Compound	Space group	System	Functional	Result
monoclinic LaBa2TeO6	C2/m	-	r²SCAN	heat of formation -2.57 eV atom⁻¹
orthorhombic Sr3BaO4	Cmmm	holes	r2SCAN + spin-orbit coupling	S (600 K, doping 1e+18 cm⁻³) 801 uV/K; S (600 K, doping 1e+19 cm⁻³) 603 uV/K; S (600 K, doping 1e+20 cm⁻³) 407 uV/K; S (600 K, doping 1e+21 cm⁻³) 227 uV/K
NiRh2Ge3	P-3m1	-	r²SCAN	atomic volume 13.7 Å³ per atom
Na3CrF6	P21/c	-	r2SCAN+U	mean vibrational wavenumber of the Na sublattice 195 cm⁻¹; mean vibrational wavenumber of the Cr sublattice 347 cm⁻¹; mean vibrational wavenumber of the F sublattice 289 cm⁻¹
hexagonal AgCuBa2Sb2	P-6m2	-	r2SCAN+rVV10 shifted to the HSE06 gap	calculated offset of the absorption onset above the band gap 0.74 eV; direct-transition absorption onset at α = 10 × 10⁴ cm⁻¹ 1.73 eV; direct absorption coefficient at 589 nm 41 per μm; ideal solar conversion efficiency of a 0.5 micron thick PV cell without phonon-assisted absorption 6.7 %
triclinic TaAl2O5	P1	-	r²SCAN	calculated E_g (direct) 2.13 eV
Sc5TiAs6	C2/m	-	r²SCAN	R at λ = 450 nm 43 %; R at λ = 550 nm 43 %; R at λ = 633 nm 43 %; R at λ = 650 nm 42 %
Pd(111)/MgMoO4(110)	-	-	r2SCAN+rVV10	minimum interfacial distance 2.21 angstrom; dipole-induced potential shift at the interface 0.915 eV